Simulation summary

formula	symmetry	system	functional	calculated energy band gap [eV]
O4Pu3Te	P4/mmm, No. 123	-	HSE	0.32
AsF6Tl	R-3, No. 148	+3% equibiaxial strain in (11-20)	GW (G₀W₀@PBEsol)	8.85
zinc vanadium oxide (Zn2VO4)	Imma, No. 74	-	HSE	2.94
AsBiRh2S2	P2_1, No. 4	-	HSE	1.11
F6GeRh	P-1, No. 2	-	HSE	3.26
ordered Pd4Te0.5Se0.5	C2, No. 5	(001) in-plane biaxial strain of +2%, no out-of-plane cell relaxation	HSE03	0.00
KBaEuWO6	F-43m	-	HSE	3.35
aluminum telluride (AlTe)	Fm-3m, No. 225	-	LDA	0.00
Ce-Pd-Ga compound CePd2Ga2	P4/nmm, No. 129	-	r²SCAN	0.00
As2Co3O8	R-3m, No. 166	-	r2SCAN+U	2.52
CdGeInTe4Tl	I222, No. 23	-	MS2	0.17
cesium rubidium neptunium oxide (CsRb2NpO5)	Immm, No. 71	-	HSE	3.09
Cs-K-Yb-Bi compound CsKYb2Bi2	P4mm, No. 99	-	HSE	1.26
Ba-Sr-Mg-Bi compound Ba2SrMg2Bi4	C2/m, No. 12	-	GGA-PBEsol	0.00
Rh-Ga compound Rh7Ga	Fm-3m, No. 225	ε_[001] = +1.6%, uniaxial	HSE	0.00
magnesium indium fluoride (MgIn2F8)	C2/m, No. 12	-	HSE	6.42